Formula & Symmetry & System & Theory & Result \\
\hline
CaPd2Pt3 & #191 & - & r2SCAN & states at the Fermi level 0.58 per eV per atom \\
Ag2TcCl6 & R-3 & - & r2SCAN+rVV10 shifted to the HSE06 gap & refractive index at long wavelengths 2.20; electronic permittivity 4.84; refractive index at 589 nm 2.38; birefringence at long wavelengths 0.054; birefringence at 589 nm 0.073; onset of direct absorption at 1 per μm 2.71 eV \\
10H-SiC & #156 & vanadium-on-silicon substitution, 1c position, (x, y, z) = (2/3, 1/3, 0.7) & r2SCAN with HSE06 band edges & zero phonon line (hole capture at charge 0) 1.50 eV; relaxation energy (hole capture at charge 0) 0.28 eV; mean phonon energy (hole capture at charge 0) 98 meV; lower bound on the Huang Rhys factor (hole capture at charge 0) 2.8; classical barrier to nonradiative capture (hole capture at charge 0) 1.36 eV; emission peak if radiative (hole capture at charge 0) 1.23 eV \\
Sb2O2S & #58 & - & r2SCAN+D3(BJ)-ATM & volume 17 Å³ per atom \\
RhPS & #198 & - & r2SCAN & volume 15 Å³ per atom \\
KRu4O8 & I4/m & - & r2SCAN & unscreened plasma energy of free electrons 1.29 eV; least unscreened plasma energy over polarisations 0.38 eV; lowest plasmon 10.65 eV; sunlight absorbed by an opaque piece 69 %; daylight through a 10 nm film 64 %; width of hyperbolic range 0.00 eV \\
HgBeTe2 & I-42d & - & full matrix elements in PBEsol, on HSE06's bands & electron mobility from full matrix elements 530 cm²/(V s) \\
V5Mo4Co & #123 & - & r2SCAN & calculated band gap 0.0 eV \\